Bi3SbSTe5 [#8], Cu_i⁰ defect, 30 atoms/cell by rVV10 -> greatest distance moved by any host atom 0.242 Å
KBaVF6 [#156], K_i⁰ defect, 27 atoms/cell by DFT-r2SCAN -> greatest distance moved by any host atom 1.818 Å
In6NPSb4 [#25], v_In⁰ defect (next to 2 N), 24 atoms/cell by DFT-r2SCAN -> greatest distance moved by any host atom 0.588 Å
LaYCo2 [#38], Co_i⁰ defect, 28 atoms/cell by DFT-PBEsol -> greatest distance moved by any host atom 0.447 Å
Pd6CuGa [#123], N_i⁰ defect, 32 atoms/cell by DFT-r2SCAN -> greatest distance moved by any host atom 0.270 Å
Pd2SnTe3Se3 [#8], H_i⁰ defect, 27 atoms/cell by DFT-PBEsol -> greatest distance moved by any host atom 0.460 Å
Cd8S7Se [R3m], neutral S interstitial, 48-atom cell by DFT-r2SCAN (remark: doubtful: the cell, or its vacuum, may be too small for this result) -> greatest distance moved by any host atom 1.115 Å
Nb10Si7 [#162], Nb_i⁰ defect, 34 atoms/cell by DFT-r2SCAN -> greatest distance moved by any host atom 0.248 Å
Mg2Ir5CoB2 [#127], H_i⁰ defect, 40 atoms/cell by DFT-r2SCAN -> greatest distance moved by any host atom 0.186 Å
In2HfSe3 [#11], Hf_i⁰ defect, 48 atoms/cell by rVV10 -> greatest distance moved by any host atom 1.280 Å